Q: What does r²SCAN+U give for La2MgWO6 (P-1)?
A: The incompressibility is 153 GPa.

Task: estimate the DFT-r2SCAN result for CdZnSbAs (P212121).
Answer: incompressibility 57 GPa

Task: estimate the DFT-r2SCAN result for SrRu₂As₂ (I4/mmm).
Answer: incompressibility 84 GPa

Q: What does DFT-r2SCAN give for YAg₇Al₅ (Imm2)?
A: The incompressibility is 101 GPa.

Q: What does DFT-r2SCAN give for Sc₄RuPd₃ (P4/mmm)?
A: The incompressibility is 128 GPa.

Q: What does DFT (LDA) give for Mg₂AgSb (Fm3̄m)?
A: The incompressibility is 63 GPa.

In experiments on InVO4 (Cmcm), the bulk modulus is 69 GPa (CrVO4-type).
Q: What does B3LYP give for indium orthovanadate (Cmcm)?
A: The incompressibility is 86 GPa.

Task: estimate the DFT-r2SCAN result for Ti₈Ga₄C₃N (P3̄m1).
Answer: incompressibility 155 GPa

Q: What does DFT-r2SCAN give for MnPt6Zn (P4/mmm)?
A: The incompressibility is 231 GPa.

Q: What does r²SCAN+U give for Li10Ni4GeO11 (P-1)?
A: The incompressibility is 105 GPa.

Q: What does DFT-PBEsol give for Li7Al (P-1)?
A: The incompressibility is 20 GPa.

Task: estimate the DFT-r2SCAN result for silver metaniobate (R3c).
Answer: incompressibility 146 GPa

Q: What does r²SCAN+rVV10 give for Ga₅As₃Te₃ (Pmm2)?
A: The incompressibility is 52 GPa.

Task: estimate the DFT-HSE06 result for TaMoIrRh (Pmmm).
Answer: incompressibility 303 GPa

Task: estimate the DFT-r2SCAN result for ZnSc₂O₄ (Pnma).
Answer: incompressibility 124 GPa

Task: estimate the DFT-r2SCAN result for rock-salt holmium monoarsenide.
Answer: incompressibility 85 GPa